Computed values

When Ca3LaMn2Ir2O12 in P1 is calculated with r²SCAN+U, the partial DOS of Ca 3d states at EF per eV and Ca atom is 0.030, the partial DOS of La 5d states at EF per eV and La atom is 0.043, the partial DOS of La 4f states at EF per eV and La atom is 0.019, the partial DOS of Mn 3d states at EF per eV and Mn atom is 0.19, the partial DOS of Ir 5d states at EF per eV and Ir atom is 1.24 and the partial DOS of O 2p states at EF per eV and O atom is 0.18.